First-principles data

r²SCAN+rVV10 run on Ga1 Ge3 Ni4 [Pmc2_1] finished: plasma frequency along a = 6.07 eV, plasma frequency along b = 2.88 eV, plasma frequency along c = 3.95 eV, highest plasma frequency of any direction = 6.07 eV